orthorhombic MgF2 (Pbcn, orthorhombic); r2SCAN meta-GGA; volume of the conventional unit cell (12 atoms): 128.4 Å³
orthorhombic FeCo (Cmmm, orthorhombic); PET-OMat-S (machine-learned potential); unit cell volume (4 atoms): 45.57 Å³